Simulation summary

Zn2NBr (space group Pna2_1)
functional: r2SCAN
C44: 21.2 GPa
C55: 15.9 GPa
C66: 36.4 GPa